## Rb2U3O8(IO3)4 in P-1, triclinic
r2SCAN results
ΔE_hull: 0.0 meV per atom
cohesive energy of the solid: 4.53 eV per atom
theoretical density: 5.67 g/cc
spin-orbit-corrected formation energy per atom: -1.786 eV per atom